1. rhombohedral Ba3W2O9(01-12) with an orthorhombic barium bromide (100) overlayer: r2SCAN+rVV10 interface separation energy 0.39 J/m^2, minimum atom–atom distance between film and substrate 2.62 Å, dipole potential step across the interface 0.76 eV
2. CsRb3Tl2Br6 [C2/m]: r2SCAN+rVV10 energy separation ΔE to the next valence band 0.00 eV